Computed values

HfNbCoSi2 [C2/m]; PBEsol+DMFT; Sommerfeld coefficient γ: 7.980 mJ/(mol K²)
Ti2WAl9 [Fmmm, orthorhombic]; PBEsol+DMFT; Sommerfeld coefficient γ: 10.43 mJ/(mol K²)
MnReB8 [P2/m, monoclinic], on the lattice of MnFeB8; PBEsol+DMFT; Sommerfeld coefficient γ: 14.87 mJ/(mol K²)
HfMoS3Te [P3m1, trigonal]; PBEsol+DMFT; Sommerfeld coefficient γ: 4.956 mJ/(mol K²)
Sc6RuIr4 [Immm, orthorhombic]; PBEsol+DMFT; Sommerfeld coefficient γ: 12.83 mJ/(mol K²)
SrRuFeB2 [I-4m2]; PBEsol+DMFT; Sommerfeld coefficient γ: 37.430 mJ/(mol K²)
V4Nb2MoWTe16 [Amm2, orthorhombic]; PBEsol+DMFT; Sommerfeld coefficient γ: 112.42 mJ/(mol K²)
Ta3NbCo8Al4 [Pm-3m, cubic]; PBEsol+DMFT; Sommerfeld coefficient γ: 82.59 mJ/(mol K²)